Computed values

RbCuO (I4/mmm) was studied in r²SCAN, where its rms displacement at 298 K (Rb, c) equals 0.136 Å, its rms displacement at 298 K (Rb, perpendicular to c) equals 0.142 Å, its rms displacement at 298 K (Cu, c) equals 0.135 Å, its rms displacement at 298 K (Cu, perpendicular to c) equals 0.120 Å, its rms displacement at 298 K (O, c) equals 0.155 Å and its rms displacement at 298 K (O, perpendicular to c) equals 0.123 Å. LaMgPd2Zn2 (P-3m1) was studied in r²SCAN, where its reflectance (450 nm) equals 44 %, its reflectance (550 nm) equals 59 %, its reflectance (633 nm) equals 69 % and its reflectance (650 nm) equals 71 %.